{"formula": "C10H9N3O2", "sg": "P21, monoclinic", "xc": "r²SCAN+rVV10", "m_h* (∥ a) [m0]": 1.8, "hole effective mass m_h* normal to the (001) plane [m0]": 11}
{"formula": "Sr2MnTaO6", "sg": "C2/m, monoclinic", "xc": "r²SCAN+U", "hole effective mass perpendicular to the bc plane [m0]": 0.35, "c-axis hole effective mass [m0]": 2.2, "hole mass along the b-axis [m0]": 2.2}
{"formula": "KNiScS3", "sg": "P21/m, monoclinic", "xc": "r2SCAN", "hole mass along the b-axis [m0]": 0.81, "[101] hole mass [m0]": 2.4}
{"formula": "K3CaMg2H9", "sg": "P-3m1", "xc": "r2SCAN", "hole effective mass in the ab plane [m0]": 2.9, "c-axis hole effective mass [m0]": 3.1}
{"formula": "Li3Pb2US6", "sg": "C2/m", "xc": "r2SCAN", "hole effective mass m_h* at 6° from [100] [m0]": 1.1, "hole mass along the b-axis [m0]": 2.0, "hole effective mass m_h* at 6° from the (001) normal [m0]": 5.0}
{"formula": "La6Ti2O5S8", "sg": "P21/m, monoclinic", "xc": "r2SCAN", "hole effective mass m_h* at 19° from the (001) normal [m0]": 0.72, "hole mass along the b-axis [m0]": 2.1, "hole effective mass m_h* at 19° from [100] [m0]": 3.4}
{"formula": "RbSi3As3", "sg": "Pbam, orthorhombic", "xc": "r²SCAN+rVV10", "c-axis hole effective mass [m0]": 1.8, "m_h* (∥ a) [m0]": 4.1, "hole mass along the b-axis [m0]": 6.6}
{"formula": "Sr2ZrO4", "sg": "Pbam, orthorhombic", "xc": "r2SCAN", "hole mass along the b-axis [m0]": 2.0, "c-axis hole effective mass [m0]": 2.5, "m_h* (∥ a) [m0]": 6.6}
{"formula": "C14H8N2", "sg": "C2/c", "xc": "r²SCAN+rVV10", "hole mass along the b-axis [m0]": 1.1, "effective mass of holes at an angle of 7° to [101] [m0]": 3.7, "effective mass of holes at an angle of 10° to [10−1] [m0]": 37}
{"formula": "MgTa2(P2O7)3", "sg": "P21/c", "xc": "r2SCAN", "hole effective mass m_h* at 4° from the (100) normal [m0]": 4.7, "effective hole mass along a direction tilted 4° from the c axis [m0]": 5.5, "hole mass along the b-axis [m0]": 46}
{"formula": "SrAgSBr", "sg": "R-3m, rhombohedral", "xc": "r²SCAN+rVV10", "hole effective mass in the ab plane [m0]": 2.6, "c-axis hole effective mass [m0]": 3.0}
{"formula": "Na2CdHfO4", "sg": "P2/m, monoclinic", "xc": "r2SCAN", "hole mass along the b-axis [m0]": 0.68, "m_h* (∥ a) [m0]": 1.7}
{"formula": "C4H10Cu2I2N2", "sg": "C2/c, monoclinic", "xc": "r²SCAN+rVV10", "effective mass of holes at an angle of 7° to [10−1] [m0]": 2.5, "hole mass along the b-axis [m0]": 2.9, "effective mass of holes at an angle of 8° to [101] [m0]": 5.1}
{"formula": "Cs3Sm2AcSe6", "sg": "C2/m, monoclinic", "xc": "r²SCAN+rVV10", "m_h* (∥ a) [m0]": 0.68, "hole mass along the b-axis [m0]": 0.70, "hole effective mass m_h* normal to the (001) plane [m0]": 3.6}
{"formula": "K2S", "sg": "P63/mmc", "xc": "r²SCAN+rVV10", "hole effective mass in the ab plane [m0]": 1.7, "c-axis hole effective mass [m0]": 0.47}
{"formula": "BaMnIrO6", "sg": "P312, trigonal", "xc": "r²SCAN+U", "hole effective mass in the ab plane [m0]": 2.0, "c-axis hole effective mass [m0]": 43}